DFT-r2SCAN gives V3N [No. 20] (spin-orbit: if heavy) a logarithmic mean energy of the phonons that couple of 25.9 meV, a London penetration depth without defects in r2SCAN, with any correction for spin-orbit coupling of 79 nm, a coherence length without defects in r2SCAN, with any correction for spin-orbit coupling of 176 nm, a spread of the superconducting gap over the Fermi surface in r2SCAN, with any correction for spin-orbit coupling of 41 % and a product of λ and the phonons' mean square energy in r2SCAN, with any correction for spin-orbit coupling of 516 meV².
r2SCAN+rVV10 predicts that SiTe2 [P21/c] has a density of 4.41 g/cm³, an energy above competing phases of 11 meV/atom and a cohesive energy of 3.35 eV/atom. Experimentally, SiTe2 (phase not stated) has a density of 4.39 g/cm³.
r2SCAN+rVV10 gives Cs2LiAsI6 [No. 225] an energy above hull of 40 meV/atom, a cohesive energy of 2.57 eV/atom, a density of 4.70 g/cm³ and a formation energy with spin-orbit coupling of -1.063 eV/atom.
HSE06 with spin-orbit coupling predicts that TaSe [R-3m] has a separation of the Weyl points nearest the Fermi level by HSE06 of 0.00 Å⁻¹ and a log10 of the conduction electrons per cm³ at 300 K by HSE06 of 20.7.
DFT-r2SCAN gives MgHf2N3 [No. 194] a ratio of the second-greatest to the greatest of the three principal plasma energies of 1, a share of sunlight that a flat surface absorbs of 61 %, a plasmonic quality −ε1/ε2 at 555 nm of 0.00, a reflectance at 555 nm of 12 % and a contrast of the reflectance between polarisations at 555 nm of 6 points.
DFT (LDA) predicts that ordered RuGa0.5Al0.5 [No. 225] (on the lattice of Co2GaAl) has a lowest optical phonon at the zone centre (negative if imaginary) of 256.5 cm⁻¹.
DFT-r2SCAN gives a film of MgGa2 on AlGaN2(0001) an interface energy of 0.94 J/m².
r2SCAN+rVV10 predicts that glassy 62.8SiO2·13.4B2O3·20.9CaO·2.9Al2O3 (remark: a learned potential made the glass; this method failed its lab check; its conductivities tend to be low) has a Allen-Feldman thermal conductivity at 300 K of 0.764 W/(m K) and a thermal diffusivity at 300 K of 0.421 mm²/s.
DFT-r2SCAN gives Na4Ga3Ge3O12Cl sodalite (at 600 K) a frequency below which heat is carried in 100 nm grains (50%) of 43 cm-1 and a frequency below which heat is carried in 100 nm grains (90%) of 124 cm-1.
r2SCAN+U gives MnAl2WO8 [Cmmm] an electron density of states mass of 1.2 m_e, an effective density of conduction states at 300 K of 3.1e+19 per cm³, a distance to the next conduction band of its spin of 0.33 eV, a hole mass of 1.9 m_e, a hole density of states mass of 1.9 m_e and an effective density of valence states at 300 K of 6.8e+19 per cm³.
DFT-PBEsol gives Mg2Cd3S4Se [No. 44] (+1.5% biaxial strain in the (001) plane) a lowest optical phonon at the zone centre (negative if imaginary) of 40.13 cm⁻¹, a mean electronic relative permittivity of 5.505 and a long-wavelength refractive index (mean over directions) of 2.346.
r2SCAN, with independent particles predicts that LaMgAg [P-62m] has a film's extinction coefficient k at 248 nm of 1.62 and a film's refractive index n at 248 nm of 1.51.
DFT-r2SCAN predicts that spinel HgAl2S4 has a mean phonon frequency (Hg) of 68 cm-1, a mean phonon frequency (Al) of 272 cm-1 and a mean phonon frequency (S) of 268 cm-1.
DFT-r2SCAN predicts that YCu5Au7 [No. 44] has a calculated band gap of 0.0 eV.
DFT-r2SCAN gives La2Cu3Ga2 [No. 12] a states at the Fermi level of 0.73 per eV per atom.
r2SCAN with spin–orbit coupling predicts that electron transport in AgTaTeO6 [No. 163] (remark: The undoped crystal's own electrons and holes change the coefficient by 10 μV/K or more up to 10¹⁸ per cm³ at 900 K, and the second set's often at heavier doping and lower temperature too. Those values hang on the gap, and on giving electrons and holes the same relaxation time. r2SCAN usually makes a gap too narrow. HSE06 gives these bands a gap of 2.26 eV) has a highest power factor over relaxation time (300 K) of 10 ×10¹⁰ W/(m K² s), a highest power factor over relaxation time (600 K) of 20 ×10¹⁰ W/(m K² s) and a highest power factor over relaxation time (900 K) of 29 ×10¹⁰ W/(m K² s).
r2SCAN+rVV10 with HSE06 band edges predicts that monoclinic ZnAs2(100)/orthorhombic SiS2(010) has a valence offset (film less substrate) of 2.40 eV and a conduction offset (film less substrate) of -0.59 eV.
r2SCAN+rVV10 predicts that AuBi2Sb2 [C2/m] has a plasma frequency of 7.85 eV, a rms Fermi velocity of 11.5 ×10⁵ m/s, a resistivity times mean free path of 9.72 ×10⁻¹⁶ Ω m², a lowest plasma frequency of 7.24 eV, a highest plasma frequency of 8.46 eV and a resistivity times mean free path along best axis of 8.49 ×10⁻¹⁶ Ω m².
r2SCAN+U predicts that iron cobaltite (Co2FeO4) [No. 74] (at 300 K) has a frequency below which heat is carried (50%) of 75 cm-1 and a frequency below which heat is carried (90%) of 187 cm-1.
DFT-r2SCAN predicts that glassy (Al2O3)0.5(La2O3)0.5 (remark: a learned potential made the glass) has a static dielectric constant of 17.305.
r2SCAN+rVV10 gives Ra2ZnBi2 [No. 72] a formation energy of -0.8 eV per atom.
r2SCAN with HSE06 band edges predicts that AuGa on 3C-SiC(001) (remark: this method failed its lab check) has an electron barrier of 0.33 eV and a hole barrier of 1.89 eV.
DFT-r2SCAN predicts that YScPd4Al2 [No. 187] has a calculated band gap of 0.0 eV.
DFT-HSE06 gives TaMo6 [No. 166] a density of states within about 0.2 eV of the Fermi level of 0.344 states/eV per atom.
DFT (LDA) predicts that Cs2KCoC6N6 [No. 225] has an electron effective mass of 4.31 electron masses.
r2SCAN+rVV10 gives K2PdAs2 [Cmcm] a highest phonon frequency of 291 cm-1, a highest longitudinal phonon frequency at gamma of 291 cm-1, a mean phonon frequency of 125 cm-1, a Debye temperature of the mean phonon frequency of 239 K, a widest phonon gap of 50 cm-1 and a zero point energy of 23.2 meV/atom.
DFT-PBEsol gives Al7GaN4P4 [P1] (remark: doubtful: it relaxed to a cell whose proportions differ from the given one's by over 8%) an energy of mixing from Ga2NP and Al2NP in the Cm structure of 19.91 meV/atom.
DFT-r2SCAN gives Sr10N5Br4Cl [No. 166] an electron density of states mass of 1.3 m_e, an effective density of conduction states at 300 K of 3.8e+19 per cm³, a distance to the next conduction band of 0.03 eV, a hole mass of 15 m_e, a hole density of states mass of 29 m_e and an effective density of valence states at 300 K of 4e+21 per cm³.
DFT-r2SCAN predicts that La4Ag3Au [P4/mmm] has a calculated band gap of 0.0 eV.
PBE0 predicts that F on O's site next to Sr on Hf's site in monoclinic HfO2 [P21/c] (remark: the host may rearrange around F_O–Sr_Hf(+1)) has a transition level above valence band (+1/-1) of 1.41 eV.
r2SCAN+rVV10 gives R-3c Ga2O3(01-12) on Pnma NiSi(001) (remark: an idealized interface; this method failed its lab check) an inverse interface capacitance with relaxed ions of -1.2 m²/F and an added equivalent oxide thickness with relaxed ions of -0.4 Å.
DFT-r2SCAN gives CaRh6SiP3 [No. 187] a states at the Fermi level of 0.45 per eV per atom.